First-principles data

Formula; Symmetry; Theory; Remark; Enthalpy of mixing ΔH_mix from the Cm end members In₃GaTe₂SeS and Al₃GaTe₂SeS [meV per atom]
AlIn₂GaTe₂SeS; Cm, No. 8; OFR2; doubtful: it includes the strain energy of another functional's geometry; 4.204